Formula & Space group & Method & Result \\
\hline
potassium hexafluorocobaltate(III) & P-1 & r2SCAN+U & volume of the unit cell 758.0 Å³; number of atoms in the cell 50 \\
C₉H₉BrO₃ & P2₁ & r2SCAN+rVV10 & volume of the unit cell 447.0 Å³; number of atoms in the cell 44 \\
La₃S₂Te₂ & C2/m & r2SCAN & volume of the unit cell 467.4 Å³; number of formula units Z 2 \\
vanadium dioxide(M) & - & r2SCAN+rVV10 & volume of the unit cell (Z = 4) 115.8 Å³ \\
Ag₂In₇Zn & I4/mmm & r2SCAN & volume of the unit cell (Z = 4) 949.6 Å³ \\
PdSc₂ & Fd-3m & r2SCAN & volume of the unit cell (96 atoms) 1929 Å³ \\
H₃Pd₂V₃ & I4/mmm & PBE & volume of the unit cell (16 atoms) 155.2 Å³ \\
aluminum orthoborate & C2/c & r2SCAN+rVV10 & volume of the unit cell 297.6 Å³; number of atoms in the cell 40 \\